DFT results

| formula | space group | case | theory | result |
|---|---|---|---|---|
| Ge₀.₀₂₅Zr₀.₉₇₅O₂ | P2₁/c | configurationally random alloy | DFT-HSE06 | energy of the lowest conduction band near the k-point (0.45, 0, 0.14) above the valence-band top 5.11 eV |
| GeSe₀.₁₃₃Te₀.₈₆₇ | R3m | configurationally random alloy | DFT-HSE06 | energy of the lowest conduction band near the k-point (0.37, 0, 0.44) above the valence-band top 0.99 eV |